| Crystal | Space group | Functional | Result |
|---|---|---|---|
| GaAl2AsN4 | I-42m | PET-OMat-S (machine-learned potential) | cell volume V 194.1 Å³; number of formula units Z 2; volume per atom 12.13 Å³ |
| rock-salt KI | - | GGA-PBEsol | cell volume V (Z = 4) 345.1 Å³ |